Simulation summary

| formula | symmetry | case | method | remark | result |
|---|---|---|---|---|---|
| elemental silicon | - | migration of the boron interstitial, singly negative | r2SCAN meta-GGA | - | ΔEm for three-dimensional migration 0.56 eV |
| LiTaO3 | - | B migration by the interstitial mechanism, rhombohedral, charge +3 | HSE06 hybrid DFT | this method missed its lab check | Em along [1 2 -1] 1.21 eV |
| fluorite-type calcium difluoride | - | migration of the aluminum interstitial, singly positive | HSE06 hybrid DFT | r2SCAN's value in the smaller cell, where this and the later corrections are taken, differs from the larger cell's by 0.22 eV; this method missed its lab check | ΔEm for three-dimensional migration 1.04 eV |
| elemental rhodium | - | rhodium-vacancy-assisted migration of rhodium-site niobium | r2SCAN meta-GGA | - | ΔEm for 3D migration 1.89 eV; energy of the highest-lying transition state in which the impurity atom moves 1.50 eV; diffusion activation energy 3.71 eV; single-vacancy formation energy 1.81 eV; impurity-vacancy binding energy (positive for attraction) -0.01 eV |
| zinc-blende ZnS | - | migration of the oxygen interstitial, doubly negative | HSE06 hybrid DFT | - | ΔEm for 3D migration 1.74 eV |
| cadmium(II) telluride | - | migration of the magnesium interstitial, doubly positive | HSE06 hybrid DFT | this method missed its lab check | ΔEm for three-dimensional migration 0.62 eV |
| Si3N4 | - | O migration by the vacancy mechanism, β-phase, on N's site, paired with a vacancy of N, charge +2 | HSE06 hybrid DFT | At the highest saddle the closed shell isn't the lowest electronic state; this method missed its lab check | Em along [0 0 1] 5.27 eV |
| aluminium arsenide | - | aluminum-vacancy-assisted migration of aluminum-site titanium, doubly negative | HSE06 hybrid DFT | - | ΔEm for 3D migration 1.68 eV; energy of the highest-lying transition state in which the impurity atom moves 0.79 eV |
| ordered zinc-blende Si0.5Ge0.5 | - | migration of the aluminum interstitial, singly positive | HSE06 hybrid DFT | At the highest saddle the closed shell isn't the lowest electronic state; If the spin changes on the way, to 2 unpaired electrons, the barrier in r2SCAN could be as low as 1.22 eV | ΔEm for 3D migration 1.39 eV |
| LiH | - | Li migration by the vacancy mechanism, rock-salt, charge -1 | r2SCAN meta-GGA | - | energy barrier of the shortest elementary jump (2.83 Å) 0.53 eV |
| Cu2(PO4)F | C2/c | F migration by the vacancy mechanism, charge: -1, path: the easiest | HSE06 on a learned potential's paths | - | migration energy 0.04 eV |
| gallium mononitride | - | nitrogen vacancy (V_N) diffusion, triply positive | RPA+ on HSE06's orbitals | not checked against measurements | energy barrier of the shortest elementary jump (3.18 Å) 2.94 eV |
| SiO2 | P3221 | Al migration by the interstitial mechanism, α-quartz, charge +3 | r2SCAN meta-GGA | - | Em along [0 0 1] 0.18 eV; Em (3D, upper bound) 1.71 eV |
| Y3Al5O12 | Ia-3d | Fe migration by the interstitial mechanism, garnet, charge +3, unpaired electrons: 5 | r2SCAN meta-GGA | - | ΔEm for 3D migration 0.91 eV |
| La2O3 | - | Sn migration by the vacancy mechanism, hexagonal, on La's site, paired with a vacancy of La, charge -2 | r2SCAN meta-GGA | this method missed its lab check | migration barrier in the (0 0 1) plane 1.52 eV |
| bixbyite scandium sesquioxide | - | scandium-vacancy-assisted migration of scandium-site magnesium, net charge -4 | HSE06 hybrid DFT | The guest and the vacancy have formal charges of one sign, so they may repel, and be kept together only by the definition; this method missed its lab check | ΔEm for three-dimensional migration 2.37 eV |